At the r2SCAN with HSE06 band edges level, Mg at the Al position (Mg(Al)) in AlAg2BSe4 (space group I-4) (in the growth regime where the defect forms most readily) shows a formation energy ΔE_f with the Fermi level at the center of the bandgap of -0.08 eV. At the DFT-PBEsol level, CuFeNiCo (space group Pmm2) (biaxially strained by +3% in the (001) plane) shows a DOS near E_F (about ±0.2 eV) of 0.833 states/eV per atom, a DOS spin polarization near E_F of -57.57 %, a highest spin magnetic moment among all atomic sites of 2.580 μ_B, a strain energy E_s of 21.52 meV/atom and a half-trace of the in-plane stress tensor (compression negative) of 10.25 GPa. According to DFT-r2SCAN, Hg2GeSiP4 (space group I-4) has an electric field gradient V_zz at P of -4.60 ×10²¹ V/m² and a quadrupole asymmetry parameter for phosphorus of 0.96. According to r2SCAN+U, MoZnLa2O6 (space group P-1) has a conduction-band effective mass of 11.00 m₀.